r2SCAN+rVV10 with HSE06 band edges run on P63/mmc Mo2GaC(10-12)/P4/nmm lanthanum oxychloride (001) stack (remark: this method failed a lab check: a barrier's change between two metals on one substrate) finished: electron barrier = 1.30 eV, hole barrier = 4.30 eV
r2SCAN+rVV10 with HSE06 band edges run on α-cristobalite-type silica(001) with a cadmium(0001) overlayer finished: electron barrier = 3.66 eV
r2SCAN+rVV10 with HSE06 band edges run on Pm-3m TbHg(100) on Fm-3m BaF2(111) (remark: this method failed a lab check: a barrier's change between two metals on one substrate; 4f levels left out) finished: electron barrier = 1.19 eV, hole barrier = 7.64 eV
r2SCAN+rVV10 with HSE06 band edges run on Cmcm Pd3Te2(010) on I4/mmm Sr3Ti2O7(001) (remark: this method failed a lab check: a barrier's change between two metals on one substrate) finished: electron barrier = 1.12 eV, hole barrier = 2.33 eV
r2SCAN with HSE06 band edges run on gallium/gallium arsenide (110) (remark: this method failed a lab check: a barrier's change between two contacts on one III–V crystal; this method failed a lab check: a barrier's change between two nitrides or other such compounds on Si or Ge) finished: electron barrier = 0.86 eV, hole barrier = 0.37 eV [measured: Ga on GaAs: Schottky barrier for electrons 0.59 eV (film, 1e+16 carriers per cm³, MOCVD-grown GaAs, metal deposited in UHV, I-V), Schottky barrier for holes 0.56 eV (single crystal, (110) face, in situ cleaved, p-type, UPS)]
r2SCAN with HSE06 band edges run on ytterbium/6H-SiC(000-1) (remark: this method failed its lab check) finished: electron barrier = 1.86 eV, hole barrier = 1.04 eV
r2SCAN+rVV10 with HSE06 band edges run on ML zirconium disulfide on a tungsten(110) electrode (remark: the sheet didn't stay whole; this method failed a lab check: a barrier's change between two contacts, against spectra) finished: electron barrier = 0.571 eV, hole barrier = 1.42 eV
r2SCAN+rVV10 with HSE06 band edges run on tin dioxide (101) with a tin(100) overlayer finished: electron barrier = -0.238 eV
r2SCAN+rVV10 with HSE06 band edges run on Pm-3m lanthanum tristannide (100)/Pnma germanium monosulfide (001) stack (remark: this method failed a lab check: a barrier's change between two metals on one substrate) finished: electron barrier = 0.80 eV, hole barrier = 0.89 eV
r2SCAN with HSE06 band edges run on TiCo2Ga/β-Ga2O3(001) (remark: this method failed its lab check) finished: electron barrier = 0.77 eV, hole barrier = 3.42 eV
r2SCAN with hybrid band edges run on indium arsenide/a-Al0.9Ta0.1O1.6 interface (remark: a learned potential made the glass; this method failed its lab check) finished: electron barrier = 3.912 eV, hole barrier = 3.007 eV
r2SCAN with HSE06 band edges run on gallium/c-BN(110) (remark: this method failed its lab check) finished: electron barrier = 2.27 eV, hole barrier = 3.51 eV
r2SCAN+rVV10 with HSE06 band edges run on quartz-type germanium dioxide (0001) with a rhodium(111) overlayer finished: electron barrier = 0.58 eV
r2SCAN with HSE06 band edges run on Au2Ga/gallium arsenide (110) (remark: this method failed its lab check) finished: electron barrier = 0.92 eV, hole barrier = 0.30 eV
r2SCAN+rVV10 with HSE06 band edges run on calcium fluoride (110) with a thallium(0001) overlayer finished: electron barrier = 3.73 eV
r2SCAN with HSE06 band edges run on TaB2 on InAs(001) (remark: this method failed a lab check: a barrier's change between two contacts on one III–V crystal; this method failed a lab check: a barrier's change between two nitrides or other such compounds on Si or Ge) finished: electron barrier = -0.408 eV, hole barrier = 0.657 eV